LuCo3B2 (P6/mmm, No. 191) / r²SCAN / Curie–Weiss temperature: 74 K
V3RhAu (I4mm, No. 107) / r²SCAN (remark: The state that began with all its spins parallel has lost its moments, and lies 2.0 meV per spin above this order in r2SCAN, which is far less than parallel spins do in the model. So its spins don't follow the model, and none of these values can be relied on) / Curie–Weiss temperature: -273 K
La4CuAl3O12 (Im-3m) / r²SCAN / Curie–Weiss temperature: -8.0 K
BaSr3Co4O12 (P1, No. 1) / r2SCAN+U / Curie–Weiss temperature: -11 K